Simulation summary

Calculations on chalcopyrite LiAlTe2 with DFT-PBEsol (remark: without LO-TO splitting) yield a highest optical phonon frequency at Γ of 336 cm⁻¹. Calculations on L10 PtZn with optB88-vdW (remark: without LO-TO splitting) yield a highest optical phonon frequency at Γ of 192 cm⁻¹. Calculations on NiCuAl2 in P4/mmm with DFT-r2SCAN (remark: without LO-TO splitting) yield a highest optical phonon frequency at Γ of 362 cm⁻¹. Calculations on MoTaC2 in P-3m1 with PET-OMat-S (machine-learned potential) (remark: without LO-TO splitting) yield a highest optical phonon frequency at Γ of 641 cm⁻¹.